Calculated properties

We ran DFT (PBE) on BeB6 (Fm-3m) and found that its density is 2.33 g/cm³, its energy above competing phases is 196 meV/atom, its cohesive energy is 5.70 eV/atom and its states at Fermi level is 0.17 per eV per atom. Experimentally, BeB6 (phase not stated) has a density of 2.33 g/cm³ (theoretical density). When ScHf₄Ti₂C (P-3m1, no. 164) is calculated with r2SCAN meta-GGA, the density is 9.43 g/cm³, the cohesive energy is 6.06 eV/atom and the states at Fermi level is 0.653 per eV per atom. When GeIrSe₃ (R-3, no. 148) is calculated with vdW-DF3-opt2, the density is 7.68 g/cm³ and the energy above competing phases is 96 meV/atom. We ran r2SCAN+rVV10 on NbS₂ICl (C2/m, no. 12) and found that its density is 4.16 g/cm³, its energy above competing phases is 116 meV/atom and its cohesive energy is 4.05 eV/atom. We ran r2SCAN meta-GGA on ScTiFe₃Si (P6₃mc, no. 186) and found that its density is 5.86 g/cm³, its cohesive energy is 5.00 eV/atom and its states at Fermi level is 0.489 per eV per atom. We ran r2SCAN+rVV10 on K2MoCl6 (I4/mmm) and found that its density is 2.77 g/cm³ and its cohesive energy is 3.49 eV/atom. When La₃Zn₄I (R-3m, no. 166) is calculated with r2SCAN meta-GGA, the density is 6.28 g/cm³ and the cohesive energy is 2.99 eV/atom. When CsAu3Te2 (P-3m1) is calculated with r2SCAN+rVV10, the density is 8.14 g/cm³, the energy above competing phases is 40 meV/atom and the cohesive energy is 3.25 eV/atom.